Simulation summary

r2SCAN+U run on rubidium indium molybdenum fluoride RbIn2MoF8 (C2/m) finished: unit-cell volume = 411.4 Å³, number of formula units Z = 2, volume per atom = 17.14 Å³
r2SCAN+D4 run on titanium tantalum selenide TiTa2Se7 (C2/m) finished: unit-cell volume (Z = 4) = 883.2 Å³
r2SCAN run on CaCePaO5F (Cm) finished: unit-cell volume (18 atoms) = 239.4 Å³
Tersoff (force field) run on SiGe (Iba2) finished: unit-cell volume = 313.5 Å³, number of formula units Z = 8, volume per atom = 19.59 Å³